DFT results

r²SCAN with HSE06 band edges predicts that an In self-interstitial in indium(III) fluoride (R3̄c) (remark: further charges may be stable) has an E(+3/+2) - E_VBM of 4.15 eV, an E_CBM - E(+3/+2) of 2.31 eV, an E(+2/+1) - E_VBM of 4.44 eV and an E_CBM - E(+2/+1) of 2.01 eV. HSE06 gives Co on Sn's site in Ca5Sn2As6 (Pbam) an E(0/−1) - E_VBM of 0.13 eV, an E_CBM - E(0/−1) of 0.67 eV, an E(−1/−2) - E_VBM of 0.18 eV and an E_CBM - E(−1/−2) of 0.62 eV. r²SCAN gives a N-site vacancy adjacent to O at the N position in β-silicon nitride (P6₃/m) (remark: the host may rearrange around O_N–v_N(-3); the host may rearrange around O_N–v_N(-4); O_N–v_N(-4) may not be converged) an E(−3/−4) - E_VBM of 4.68 eV. HSE06 predicts that Li at the Ca position in BaCaMgSbP (Cmc2₁) (remark: further charges may be stable) has an E(0/−1) - E_VBM of 0.04 eV and an E_CBM - E(0/−1) of 1.26 eV. r²SCAN with HSE06 band edges predicts that a vanadium self-interstitial in tetragonal zircon bismuth orthovanadate (I4₁/amd) (remark: further charges may be stable) has an E(+2/+1) - E_VBM of 3.21 eV. r²SCAN with HSE06 band edges gives Al at the Zn position in ZnTaO₃F (P1̄) (remark: further charges may be stable) an E(+1/0) - E_VBM of 4.83 eV and an E_CBM - E(+1/0) of 1.14 eV. r²SCAN with HSE06 band edges predicts that interstitial Cu in CaCN2 (R-3m) (remark: further charges may be stable) has an E(+1/−1) - E_VBM of 3.33 eV and an E_CBM - E(+1/−1) of 1.49 eV. HSE06 gives a S-site vacancy in Bi₄In₂S₉ (P3̄c1) (6f site at (0.28, 0, 0.25)) (remark: further charges may be stable) an E(+2/0) - E_VBM of 1.07 eV and an E_CBM - E(+2/0) of 0.18 eV. r²SCAN+rVV10 with HSE06 band edges gives F on Se's site in chalcopyrite AgGaSe2 (I-42d) an E(+1/−1) - E_VBM of 1.01 eV and an E_CBM - E(+1/−1) of 0.43 eV. DD-RSH-CAM gives S on As's site in Ge2SiAs3 (C2/m) (site 4i at 0.34 0 0.33) an E(+1/0) - E_VBM of 1.07 eV and an E_CBM - E(+1/0) of 0.04 eV. PBE0 predicts that Y at the Hf position adjacent to Mg at the Hf position in HZO (Pc) (modeled as an ordered alloy) (remark: Mg_Hf–Y_Hf can rearrange into a lower defect) has an E(0/−1) - E_VBM of 1.28 eV. HSE06 predicts that O vacancy in BaHf(BO3)2 (R-3c) (remark: further charges may be stable) has an E(+2/0) - E_VBM of 3.73 eV, an E_CBM - E(+2/0) of 2.87 eV, an E(0/−1) - E_VBM of 5.48 eV, an E_CBM - E(0/−1) of 1.11 eV, an E(−1/−2) - E_VBM of 5.94 eV and an E_CBM - E(−1/−2) of 0.65 eV. HSE06 predicts that a Ba-site vacancy in BaMgBiF (P4/nmm) (remark: further charges may be stable) has an E(0/−1) - E_VBM of 0.05 eV, an E_CBM - E(0/−1) of 1.45 eV, an E(−1/−2) - E_VBM of 0.19 eV and an E_CBM - E(−1/−2) of 1.31 eV. r²SCAN with HSE06 band edges gives Sb at the Ge position in yavapaiite-type BaGe(PO₄)₂ an E(+1/−1) - E_VBM of 3.85 eV and an E_CBM - E(+1/−1) of 2.69 eV. r²SCAN gives H in an interstitial position adjacent to Ge at the La position in hexagonal lanthanum(III) oxide (P3̄m1) (remark: the host may rearrange around Ge_La–H_i(0)) an E(+2/0) - E_VBM of 2.43 eV. HSE06 gives Si at the Zr position adjacent to Ga at the Zr position in monoclinic zirconium oxide (P2₁/c) (remark: the host may rearrange around Ga_Zr–Si_Zr(+1); the host may rearrange around Ga_Zr–Si_Zr(+2); a level of Ga_Zr–Si_Zr may be missing) an E(+2/+1) - E_VBM of 0.30 eV and an E_CBM - E(+2/+1) of 4.91 eV. r²SCAN gives interstitial C in amorphous Hf2Si2O5N2 (mean over sites) (remark: the same calculation in HSE06 failed its lab check in oxides; a learned potential made the glass) an E(+3/+2) - E_VBM of -0.20 eV, an E(+2/+1) - E_VBM of 1.79 eV, an E(+1/0) - E_VBM of 1.50 eV, an E(0/−1) - E_VBM of 2.04 eV, an E(−1/−2) - E_VBM of 2.02 eV and an E(−2/−3) - E_VBM of 3.62 eV. r²SCAN with HSE06 band edges gives Zn at the In position in InPS₄ (I4̄) an E(0/−1) - E_VBM of 0.75 eV and an E_CBM - E(0/−1) of 2.75 eV. HSE06 predicts that O at the As position in InAl₂As₃ (Cc) (4a (0.14, 0.09, 0.39)) has an E(+1/−1) - E_VBM of 0.95 eV and an E_CBM - E(+1/−1) of 1.08 eV. r²SCAN with HSE06 band edges gives a Ti-site vacancy in ordered inverse spinel zinc orthotitanate (remark: further charges may be stable) an E(+1/0) - E_VBM of 1.17 eV, an E_CBM - E(+1/0) of 2.99 eV, an E(0/−1) - E_VBM of 1.26 eV, an E_CBM - E(0/−1) of 2.90 eV, an E(−1/−2) - E_VBM of 1.69 eV and an E_CBM - E(−1/−2) of 2.48 eV. HSE06 gives La on Ba's site in Ba2NdSbO6 (R-3) (remark: 4f levels left out) an E(+1/−1) - E_VBM of 4.37 eV and an E_CBM - E(+1/−1) of 1.35 eV. DD-RSH-CAM gives O on Te's site in Ba2OTe (P4/nmm) an E(+1/0) - E_VBM of 0.95 eV and an E_CBM - E(+1/0) of 2.25 eV. r²SCAN with HSE06 band edges gives Ge vacancy in CuAlGeS4 (I-4) (remark: further charges may be stable) an E(−2/−3) - E_VBM of 2.73 eV and an E_CBM - E(−2/−3) of 0.24 eV. DD-RSH-CAM gives C at the As position in MgGa₂SnAs₄ (I4̄2m) an E(0/−1) - E_VBM of 0.03 eV and an E_CBM - E(0/−1) of 1.29 eV.